Calculated properties

- film of Pnma germanium monosulfide (001) on P43212 zinc diphosphide (001): r2SCAN+rVV10 with HSE06 band edges valence offset (film less substrate) 0.18 eV, conduction offset (film less substrate) -0.26 eV
- Cmc21 SrBi2Ta2O9(100) on Pnma NdScO3(101): r2SCAN+rVV10 with HSE06 band edges (remark: 4f levels left out) valence offset (film less substrate) 0.04 eV, conduction offset (film less substrate) -2.34 eV
- film of P-3m1 CaCd2P2(0001) on P-3m1 BaMg2Sb2(0001): r2SCAN+rVV10 with HSE06 band edges valence offset (film less substrate) -0.162 eV, conduction offset (film less substrate) 0.290 eV
- film of I-42d copper indium diselenide (110) on F-43m indium phosphide (110): DFT-HSE06 valence offset (film less substrate) 0.26 eV